First-principles data

When tetragonal In(110) grown on orthorhombic ZrSi$_{2}$(010), coincidence cell 2 is calculated with r²SCAN+rVV10, the work per unit area to separate the interface into two free surfaces is 2.09 J m⁻² and the shortest interfacial contact distance is 2.71 Å.

When BiTi$_{2}$As in P6$_{3}$/mmc, no. 194 is calculated with r²SCAN, the imaginary dielectric function ε$_{2}$ (interband only) at 0.5 eV is 57, the imaginary dielectric function ε$_{2}$ (interband only) at 0.75 eV is 44, the imaginary dielectric function ε$_{2}$ (interband only) at 1 eV is 33, the imaginary dielectric function ε$_{2}$ (interband only) at 1.25 eV is 25, the imaginary dielectric function ε$_{2}$ (interband only) at 1.5 eV is 20 and the imaginary dielectric function ε$_{2}$ (interband only) at 2 eV is 16.

When a carbon-on-oxygen substitution in BaAl$_{2}$P$_{4}$O$_{14}$ in P$\bar{1}$, no. 2 (site 2i at 0.23 0.64 0.98) is calculated with r²SCAN with HSE06 band edges, the ZPL position for electron capture by a center of charge +1 is 3.83 eV, the reorganization energy for electron capture by the q = +1 defect is 1.44 eV, the average phonon energy for electron capture in charge state +1 is 97 meV, the lower limit of the Huang-Rhys parameter for electron capture at q = +1 is 14.9, the classical electron capture barrier for charge state +1 is 1.00 eV and the PL peak position for radiative electron capture by the +1 charge state is 2.40 eV.

We ran HSE06 on AgF$_{3}$ in Pnma, no. 62 and found that its calculated E$_{gap}$ is 2.08 eV.

We ran r²SCAN on perovskite TmLaO$_{3}$ and found that its compression modulus is 156 GPa.

We ran HSE06+SOC on negative charge carriers (e⁻) in Ag$_{2}$CaBaP$_{2}$ in P$\bar{3}$m1, no. 164 and found that its peak relaxation-time-normalized power factor at 300 K with S at least 100 μV K⁻¹ in absolute value is 13 ×10¹⁰ W/(m K² s).

When Si0.78125Ge0.1875Sn0.03125/Si0.1875Ge0.8125 on Si(001) is calculated with HSE06+SOC, the band offset CBM(Si$_{0.1875}$Ge$_{0.8125}$) − CBM(Si$_{0.78125}$Ge$_{0.1875}$Sn$_{0.03125}$) is 0.247 eV, the band offset VBM(Si$_{0.78125}$Ge$_{0.1875}$Sn$_{0.03125}$) − VBM(Si$_{0.1875}$Ge$_{0.8125}$) is -0.519 eV, the calculated band gap of Si$_{0.78125}$Ge$_{0.1875}$Sn$_{0.03125}$ is 0.843 eV and the calculated band gap of Si$_{0.1875}$Ge$_{0.8125}$ is 0.571 eV.

We ran r²SCAN on Zr4ON in C2/c and found that its 46 component of the elastic stiffness tensor in Voigt notation is 0.3 GPa.

We ran r²SCAN+D3(BJ)-ATM on SnBa$_{4}$GeSeS$_{7}$ in P1, no. 1 (remark: doubtful: it includes the strain energy of another functional's geometry) and found that its enthalpy of mixing ΔH$_{mix}$ from the P1 end members Ba$_{4}$Sn$_{2}$SeS$_{7}$ and Ba$_{4}$Ge$_{2}$SeS$_{7}$ is 6.489 meV per atom.

We ran r²SCAN on Pd$_{3}$HoS$_{4}$ in Pm$\bar{3}$n, no. 223 and found that its Ho 5d contribution to N(E$_{F}$) in states per eV per Ho atom is 0.025, its Pd 4d contribution to N(E$_{F}$) in states per eV per Pd atom is 0.51 and its S 3p contribution to N(E$_{F}$) in states per eV per S atom is 0.31.

When Ag$_{4}$ScY in C2/m, no. 12 (+1.5% biaxial strain in the (010) plane, other dimensions held) is calculated with LDA, the DOS within ~0.2 eV of E$_{F}$ is 0.412 states/eV per atom, the E$_{strain}$ is 6.339 meV per atom and the half-trace of the in-plane stress tensor (compression negative) is 3.428 GPa.

We ran HSE06 on Ta2W2Ru in I4/mmm and found that its compression modulus is 287 GPa.